Calculated properties

Compound  Space group  System  Theory  Remark  Result
α-LiGaO2  R-3m  -  r2SCAN meta-GGA  -  largest phonon frequency in the Brillouin zone 681 1/cm; highest long-wavelength LO phonon frequency ω_LO 681 1/cm; average phonon frequency 371 1/cm; equivalent Debye temperature for the first phonon frequency moment 711 K; width of the widest forbidden frequency range between phonon bands 0 1/cm; phonon zero-point energy E_ZP 68.9 meV per atom
Sc4Sb3Te  No. 65  -  r2SCAN+rVV10  -  atomic volume 25 Å^3/atom
CH10AlFN2O6P2  Cmcm  O vacancy, site 16h at 0.08 0.16 0.57, in equilibrium with the phases into which the crystal would decompose  r2SCAN+rVV10 with HSE06 band edges  further charges may be stable  defect formation energy at the valence band maximum (q = +2) -2.43 eV; defect formation energy at the valence band maximum (q = +1) -0.76 eV; defect formation energy at the valence band maximum (q = 0) 2.00 eV
InGaBP3  Cm  -  PET-MAD-S 1.6 (machine-learned potential)  -  incompressibility 92 GPa
LiNi3AlO5  No. 12  -  r2SCAN+U  -  atomic volume 9 Å^3/atom
Si2CN4  No. 41  manganese at the silicon position (Mn_Si), 25% Mn doping  PBEsol+DMFT  -  largest screened d-shell local moment in the paramagnetic phase 2.939 μ_B; maximum short-time (τ = 0) d-shell moment 3.180 μ_B
Sc2Pt3CuSi4  No. 115  -  r2SCAN meta-GGA  -  CIELAB lightness L* 71; CIE 1976 a* coordinate 3; color parameter b* -2; chroma C* 4
La2Mg3Ni2Al  No. 8  -  r2SCAN meta-GGA  -  σ_abs/V for a small spherical nanoparticle in water at λ = 400–700 nm 16 μm²/μm³; σ_abs/V for a small spherical nanoparticle in water at λ = 700–1350 nm 5.1 μm²/μm³
InCrF6  No. 148  calculated at 600 K  r2SCAN+U  -  third-order anharmonic force in classically sampled thermal configurations as a percent of the harmonic force 27; 4ph percentage of the scattering rate of heat-carrying modes 19; percentage contribution of tunneling to thermal conductivity 15
AcCrSbO6  Cc  -  HSE06 hybrid DFT  -  largest sphere-integrated Cr moment magnitude 1.69 μ_B
LaN2  No. 15  -  r2SCAN meta-GGA  -  ω_p 4.85 eV; r.m.s. Fermi speed 5.11 ×10⁵ m/s; ρ_0λ product 11.2 ×10⁻¹⁶ Ω m²; smallest principal plasma frequency 2.86 eV; largest principal plasma frequency 5.75 eV; ρ_0λ along the best axis 8.09 ×10⁻¹⁶ Ω m²
LaTa3O9  No. 62  -  r2SCAN meta-GGA  -  average Bader charge of La 2.26 e; average Bader charge of Ta 3.05 e; average Bader charge of O -1.27 e